{"compound": "trigonal NiTiB6N6F6", "space_group": "P312", "method": "r2SCAN+rVV10", "unit-cell volume [Å³]": 1212, "number of atoms in the cell": 120, "volume per atom [Å³]": 10.10}
{"compound": "chlorargyrite (silver monochloride)", "method": "vdW-DF2", "unit cell volume (Z = 4) [Å³]": 193.6}